Calculated properties

Within r2SCAN+rVV10, Ge–As–Se glass (35 at.% Ge, 17 at.% As and 48 at.% Se) (remark: a learned potential made the glass) is found to have a density d of 4.57 g/cc.
Within r2SCAN+rVV10, the Zr(0001)/GeSe monolayer contact (remark: the sheet didn't stay whole) is found to have a work of separation without relaxation of 4.58 J/m^2, a contact work function of 4.30 eV and an E_vac(with sheet) − E_vac(without sheet) of 0.599 eV.
Within DFT-PBEsol, hexagonal AlNi₂Zr [P6₃/mmc] is found to have a bulk modulus B of 163 GPa.
orthorhombic V₂TiHfN₄ [Pmm2] (+1.6% strain along the [001] axis, no transverse cell relaxation) was studied in TPSS, where its density of electronic states g(E) within roughly 0.2 eV on either side of the Fermi level equals 0.609 states/eV per atom.
Within DFT-r2SCAN, tetragonal scandium orthoarsenate (ScAsO₄) [I4₁/a] is found to have a V/N of 10 Å^3/atom.
Within DFT-r2SCAN, monoclinic Ga₂Cu₄Mg₃ [C2/m] is found to have a free-carrier plasma energy without interband screening of 6.10 eV, a minimum unscreened plasma energy over polarizations of 4.90 eV, a lowest-energy plasmon of 13.14 eV, a negative of the ratio of the real to the imaginary part of the permittivity at 633 nm of 1.4, a solar absorptance of an opaque sample of 27 % and a VLT (10 nm film) of 32 %.
Within DFT-r2SCAN, tetragonal MnCuRbSe₂ [I4̄m2] is found to have a shear elastic modulus of 19 GPa and a modulus of elasticity in tension of 47 GPa.
Within r2SCAN + spin-orbit coupling, tetragonal Ir₂MnZr₃ [P4/mmm] is found to have an Ir orbital moment for magnetization along the a axis of 0.019 Bohr magnetons.
Within DFT-PBEsol, monoclinic Ge₅Si [C2/m] (remark: doubtful: the gap is so narrow that the bands may be inverted) is found to have a reciprocal of the direction-averaged inverse hole effective mass of 0.053 m_e.
Within r2SCAN + spin-orbit coupling, triclinic C₃₆H₃₄N₂ [P1̄] is found to have a r2SCAN+SOC band gap of 2.32 eV.
Fm-3m CoSi2(110) on R-3m CdCN2(11-20) was studied in r2SCAN+rVV10 (remark: this method failed a lab check: work of separation), where its work of separation per unit area equals 1.10 J/m^2.
The (101) surface of Ge5AsTe4 [I4/mmm] (ending in half a plane of Ge over Te, Ge, Te, Ge and As) was studied in r2SCAN+rVV10, where its specific surface energy equals 0.4 J/m^2.